Computed values

## Mn$_{2}$Cm$_{3}$Sb$_{3}$O$_{14}$ [R$\bar{3}$m, #166]
r2SCAN+U results
m$_{e}$* (DOS): 0.22 m_e
electron effective density of states (Nc) at 300 K: 2.7e+18 cm^-3
gap to the next-higher conduction band in the same spin channel: 1.88 eV
E$_{CBM}$(opposite spin) − E$_{CBM}$: 0.14 eV
m$_{h}$: 9.9 m_e
density-of-states mass m$_{d}$* for holes: 6.6 m_e

## Ti$_{2}$ON$_{2}$ [P1, #1]
r2SCAN results
non-SOC r2SCAN band gap: 1.25 eV

## AgIn$_{0.625}$Ga$_{0.375}$Se$_{2}$ [I$\bar{4}$2d, #122], randomly mixed alloy
r2SCAN+rVV10 results
volume per atom: 26.4 Å3/atom

## TaWS$_{4}$ [Pmmn, #59], free-standing 2D crystal, 2 layers
r2SCAN+D3(BJ)+SOC results
electron work function: 6.01 eV

## SrPdAg$_{4}$ [P$\bar{6}$m2, #187]
r2SCAN results
elastic constant C$_{11}$: 115 GPa
elastic constant C$_{12}$: 56.7 GPa
elastic constant C$_{13}$: 59.1 GPa
elastic constant C$_{33}$: 148 GPa
elastic constant C$_{44}$: 30.1 GPa

## Hf$_{5}$FeRu$_{4}$ [P4/mmm, #123]
r2SCAN results
5d-projected local density of states at the Fermi level per eV per hafnium atom: 0.19
3d-projected local density of states at the Fermi level per eV per iron atom: 0.31
4d-projected local density of states at the Fermi level per eV per ruthenium atom: 0.13

## CaPd$_{6}$Sb [P4/mmm, #123]
r2SCAN results
remark: metallic, and in good metals electrons carry most of the heat
B/G ratio: 2.94
longitudinal speed of sound: 4.35 km/s
sound velocity v$_{T}$ (shear mode): 2.11 km/s
average elastic wave velocity v$_{m}$: 2.37 km/s
Debye temperature T$_{D}$: 276 K
theoretical minimum κ$_{L}$: 0.73 W m⁻¹ K⁻¹

## Ag3AsS4 [Pmn21], at 0.5 GPa
HSE06 results
calculated energy band gap: 1.73 eV